r2SCAN run on Pb2OsO6 (P21/c, monoclinic) finished: field gradient Vzz (Pb) = 17.6 ×10²¹ V/m²
r2SCAN run on NiPt2Sn4 (C2/m) finished: reflectance (450 nm) = 58 %, reflectance (550 nm) = 60 %, reflectance (633 nm) = 63 %, reflectance (650 nm) = 63 %
r2SCAN run on L21 ScAu2Al finished: rms displacement along one axis at 0 K (Sc) = 0.048 Å, rms displacement along one axis at 0 K (Au) = 0.045 Å, rms displacement along one axis at 0 K (Al) = 0.058 Å
HSE06 run on NbMo2SSe5, two-dimensional (2D) nanosheet finished: work function = 5.7 eV
r2SCAN run on CeZr11O24 (Cm, monoclinic) finished: density = 6.14 g/cm³, energy above competing phases = 36 meV/atom, cohesive energy = 7.45 eV/atom
r2SCAN with spin–orbit coupling run on half-Heusler LaPdBi, conduction electrons (remark: The undoped crystal's own electrons and holes change the coefficient by 10 μV/K or more up to 10¹⁹ per cm³ at 300 K, up to 10²⁰ at 600 K and up to 10²⁰ at 900 K, and the second set's often at heavier doping and lower temperature too. Those values, of which some even have their sign reversed, hang on the gap, and on giving electrons and holes the same relaxation time. HSE06 gives these bands a gap of 0.24 eV) finished: highest power factor over relaxation time (300 K) = 23 ×10¹⁰ W/(m K² s), highest power factor over relaxation time (600 K) = 53 ×10¹⁰ W/(m K² s), highest power factor over relaxation time (900 K) = 85 ×10¹⁰ W/(m K² s)
r2SCAN+U run on Ga2V4O9 (C2/c, monoclinic) finished: electron mass (along b) = 3.1 m_e, electron mass (normal to the ab plane) = 4.9 m_e
r2SCAN with HSE06 band edges run on ZnSe(001)/ZrSi2 interface (remark: this method failed a lab check: a barrier's change between two contacts on one III–V crystal; this method failed a lab check: a barrier's change between two nitrides or other such compounds on Si or Ge) finished: electron barrier = 1.10 eV, hole barrier = 1.19 eV
r2SCAN+U run on Cd(VO)2(PO4)2 (Fdd2) finished: site moments (V) = 0.74 μB
r2SCAN run on Ra2(NO3)(OH)3 (P-62m, hexagonal) finished: energy of formation = -1.6 eV per atom
r2SCAN+rVV10 run on K4Y3PaS8 (R-3m, rhombohedral) finished: energy above hull = 34 meV/atom, cohesive energy = 5.08 eV/atom, density = 3.69 g/cm³, formation energy with spin-orbit coupling = -2.070 eV/atom
PBE0 run on α-quartz SiO2 (P3221), Zr on Si's site next to interstitial Na finished: binding energy (positive if they attract) (Zr_Si(0) + Na_i(+1) → Zr_Si–Na_i(+1)) = 0.16 eV
r2SCAN run on Sc2Al3 (Fdd2) finished: energy of formation = -0.5 eV per atom
r2SCAN with spin–orbit coupling run on Bi3InS6 (Cmc21, orthorhombic) (remark: The undoped crystal's own electrons and holes change the coefficient by 10 μV/K or more up to 10¹⁸ per cm³ at 900 K, and the second set's often at heavier doping and lower temperature too. Those values hang on the gap, and on giving electrons and holes the same relaxation time. r2SCAN usually makes a gap too narrow. HSE06 gives these bands a gap of 1.46 eV) finished: undoped Seebeck coefficient (600 K) = -149 μV/K, undoped Seebeck coefficient (900 K) = -122 μV/K
PBEsol run on cadmium selenide (P42/mnm, tetragonal) finished: calculated band gap = 0.6 eV [measured: CdSe (P63mc): band gap = 1.74 eV (300 K)]
PBEsol+DMFT run on V3PtN (Pm-3m, cubic) finished: largest lasting moment of a d shell in the paramagnet = 0.384 μB, largest instantaneous moment of a d shell = 1.889 μB, mass enhancement of the quasiparticles = 1.507
r2SCAN run on ZrSiC2 (P3m1, trigonal), +2.4% isotropic strain within the (0001) plane finished: lattice constant a = 3.459 Å, lattice constant c = 5.274 Å, density = 4.354 g/cm³, mean distance to the nearest neighbour = 1.963 Å, shortest distance from Si to its first shell of neighbours = 1.845 Å, longest distance from Si to its first shell of neighbours = 2.055 Å
r2SCAN run on wolframite-type ScNbO4 (P2/c) finished: lowest optical phonon at the zone centre (negative if imaginary) = 140.1 cm⁻¹, mean electronic relative permittivity = 4.982, long-wavelength refractive index (mean over directions) = 2.232
r2SCAN+rVV10 run on GaAs(100) on top of GaP(100), coincidence cell 2 (remark: this method missed its lab check) finished: conduction offset (film less substrate) = -0.40 eV
r2SCAN+rVV10 run on Bi2Te3-type In2Te3 (R-3m) finished: percent change of axes for 1 percent of volume (a) = 0.16, percent change of axes for 1 percent of volume (c) = 0.68
r2SCAN+rVV10 with HSE06 band edges run on Ag2O(100) on top of BaSe(100) finished: valence offset (film less substrate) = -0.16 eV, conduction offset (film less substrate) = -1.80 eV
r2SCAN run on Zn3(OH)2F4 (Pnnm, orthorhombic) finished: mean electron mass = 0.43 electron masses
r2SCAN run on Ti2FeNiSb2 (R3m, rhombohedral), (10-11) face, Ti termination above Sb and Fe finished: work function = 3.4 eV
HSE06 run on Mg2Hg5S7 (R3m, rhombohedral) (remark: without LO-TO splitting) finished: top optical phonon = 381 cm⁻¹
PBEsol run on ScCuOS (R-3m, rhombohedral) finished: energy of formation = -2.0 eV per atom
r2SCAN with spin–orbit coupling run on BaErCuS3 (Cmcm, orthorhombic), holes finished: Seebeck coefficient at 900 K (doping 1e+18 per cm³) = 714 μV/K, Seebeck coefficient at 900 K (doping 1e+19 per cm³) = 519 μV/K, Seebeck coefficient at 900 K (doping 1e+20 per cm³) = 325 μV/K, Seebeck coefficient at 900 K (doping 1e+21 per cm³) = 153 μV/K
r2SCAN run on Ba2Ga3Al (Fmmm) finished: elastic constant (C11) = 86.4 GPa, elastic constant (C12) = 16.1 GPa, elastic constant (C13) = 29.5 GPa, elastic constant (C22) = 72.6 GPa, elastic constant (C23) = 16.1 GPa, elastic constant (C33) = 86.4 GPa
r2SCAN run on Pd3Se2 (R32, rhombohedral), at 2.5 GPa finished: volume = 18 Å³ per atom
HSE06 with spin–orbit coupling run on Ca3V2O8 (C2/m), holes finished: Seebeck coefficient at 600 K (doping 1e+18 per cm³) = 794 μV/K, Seebeck coefficient at 600 K (doping 1e+19 per cm³) = 595 μV/K, Seebeck coefficient at 600 K (doping 1e+20 per cm³) = 398 μV/K, Seebeck coefficient at 600 K (doping 1e+21 per cm³) = 210 μV/K
r2SCAN run on MgYSiGe2 (P3m1, trigonal) finished: volume = 21 Å³ per atom
r2SCAN+rVV10 run on Ba6PdPt2 (P-31m, trigonal) finished: calculated band gap = 0.0 eV
r2SCAN run on Bi6Ti3TeO18 (P1, triclinic) finished: volume = 13 Å³ per atom